Task: estimate the r²SCAN result for hexagonal CoNiSi (#194).
Answer: total magnetic moment 0.00 μB/formula unit

Q: What does vdW-DF-C09 give for orthorhombic MnCoPtNi (#47) (remark: another spin order may be lower)?
A: The total magnetic moment is 4.12 μB/formula unit.

Q: What does GGA-PBE give for rhombohedral PbSiF6 (#146)?
A: The total magnetic moment is 0.00 μB/formula unit.

Task: estimate the r²SCAN result for triclinic Hf12N13 (#2).
Answer: total magnetic moment 0.00 μB/formula unit